Computed values

* Mg0.364Pb0.636S (space group Fm-3m), randomly mixed alloy: r²SCAN+rVV10 atomic volume 23.3 Å^3/atom
* gadolinium pyrosilicate (Gd2Si2O7) (space group P21/c): r2SCAN meta-GGA ⟨μ_spin(Gd)⟩ including induced moments 7 μ_B
* AgOF2 (space group C2): r²SCAN+rVV10 (remark: without LO-TO splitting) top zone-centre optical mode 1590 cm-1
* TiNbZn6 (space group P4/mmm): HSEsol calculated Eg 0.00 eV
* Y5MgAl4 (space group P4/mmm): r2SCAN meta-GGA (ρλ)_max (worst transport axis) 60.4 ×10⁻¹⁶ Ω m²
* PbSe6Br2 (space group C2/m): r²SCAN+rVV10 Vzz(Pb) 2.83 ×10²¹ V/m², ηQ(Pb) 0.67, Vzz(Br) -9.54 ×10²¹ V/m², ηQ(Br) 0.13, absolute value of eQV_zz/h at the bromine nucleus 71.2 MHz, max. NQR freq. (Br) 35.7 MHz
* La2Ir4GaSn3 (space group P-4m2): r2SCAN meta-GGA Re εr at 633 nm wavelength 1.3, Im(ε) at 633 nm 17
* SrBiSb (space group P21/m): r²SCAN+rVV10 Bi 6s PDOS per atom integrated over occupied states 1.9, DOS-weighted average of E − EF over occupied Bi 6s states -10.88 eV, Bi 6p PDOS per atom integrated over occupied states 3.6, DOS-weighted average of E − EF over occupied Bi 6p states -2.42 eV, Sb 5s PDOS per atom integrated over occupied states 1.8, DOS-weighted average of E − EF over occupied Sb 5s states -9.55 eV
* Ag2CdSiSe2S2 (space group Fmm2): HSE06 hybrid DFT calculated Eg 1.54 eV
* Ga3AlN4 (space group Pm), H interstitial, under the most favorable growth conditions for the defect: r²SCAN with HSE06 band edges formation energy E_f of the defect with charge +1 for a Fermi level at the top of the valence band 0.18 eV, formation energy E_f of the defect with charge -1 for a Fermi level at the top of the valence band 5.92 eV
* La2NiAl6Si4 (space group R-3m), (10-14) slab, spin polarization neglected: r2SCAN meta-GGA workfunction 3.91 eV
* Zn2Ga4Sn (space group C2/m): r2SCAN meta-GGA energy width ΔE of the hyperbolic window 0.00 eV, average interband contribution to Im(ε) in the 800–2500 nm range 108
* Ir–Cd2SeTe(001) interface: r²SCAN with HSE06 band edges (remark: this method failed a lab check: a barrier's change between two contacts on one III–V crystal; this method failed a lab check: a barrier's change between two nitrides or other such compounds on Si or Ge) Ec − EF at the interface 0.10 eV, EF − Ev at the interface 0.99 eV
* Hf2GeSb3 (space group P-4m2): r2SCAN meta-GGA ⟨q_Bader⟩(Hf) 1.50 e, ⟨q_Bader⟩(Ge) -0.61 e, ⟨q_Bader⟩(Sb) -0.80 e
* W2CrS4Se2 (space group P3m1): r²SCAN+rVV10 atomic volume 18.9 Å^3/atom
* Na4Mn3CrS8 (space group C2/m): r2SCAN meta-GGA E_form -1.16 eV/atom